Compound & Space group & Case & Method & Bulk modulus [GPa] \\
\hline
TiZn5 & Cmmm, no. 65 & - & r²SCAN & 104 \\
Ag8Ba2HgZn & P-6m2, no. 187 & - & PET-MAD-S 1.6 (machine-learned potential) & 56 \\
As2Mg7MnO14 & P3, no. 143 & - & r2SCAN+U+rVV10 & 117 \\
CuHoS2 & Pnma, no. 62 & - & r²SCAN & 80 \\
BaFLuTe2 & P4/mmm, no. 123 & - & PET-MAD-S 1.6 (machine-learned potential) & 51 \\
YSn3Sb4 & Pm-3m & - & PET-OMAD-S (machine-learned potential) & 53 \\
BaEu2O5Zn & Pnma, no. 62 & - & r²SCAN & 126 \\
AlCo2Pb2 & P-3m1, no. 164 & - & MACE-MPA-0 (machine-learned potential) & 38 \\
AlPt3 & P4/mbm, no. 127 & - & r²SCAN & 242 \\
Pd7Ta6 & R-3m, no. 166 & at the lattice parameters of Ta6Ni7 & GGA-PBEsol & 481 \\
AlC4NSi4 & Cmc2_1, no. 36 & - & r²SCAN & 224 \\
ScHfN2 & R-3m & - & r²SCAN & 244 \\
GaTi3Zn2 & P4/mmm, no. 123 & - & PET-OMat-S (machine-learned potential) & 107 \\
CsCN7 & P212121 & - & r²SCAN & 12 \\
Zr3NiN & Cmcm & - & r²SCAN & 164 \\
Co4Pd & C2/m, no. 12 & - & SevenNet-l3i5 (machine-learned potential) & 166 \\